Rh₅VZn₂ (space group I4/mmm) by r2SCAN -> V_zz(V) -1.27 ×10²¹ V/m², electric field gradient asymmetry η at the vanadium nucleus 0.00, absolute value of the nuclear quadrupole coupling constant of vanadium 1.60 MHz, highest V NQR frequency 0.343 MHz, V_zz(Zn) -1.14 ×10²¹ V/m², electric field gradient asymmetry η at the zinc nucleus 0.00
C2H8N10O4 (space group P21/c) by r²SCAN+rVV10 -> V_zz(C) 1.33 ×10²¹ V/m², electric field gradient asymmetry η at the carbon nucleus 0.66
LiTlCaF6 (space group P42nm) by r2SCAN -> V_zz(Ca) 2.38 ×10²¹ V/m², electric field gradient asymmetry η at the calcium nucleus 0.24, absolute value of the nuclear quadrupole coupling constant of calcium 2.35 MHz, highest Ca NQR frequency 0.500 MHz
Tl2PdBr3F (space group Amm2) by r²SCAN+rVV10 -> V_zz(Tl) 2.97 ×10²¹ V/m², electric field gradient asymmetry η at the thallium nucleus 0.77, V_zz(F) 11.1 ×10²¹ V/m², electric field gradient asymmetry η at the fluorine nucleus 0.18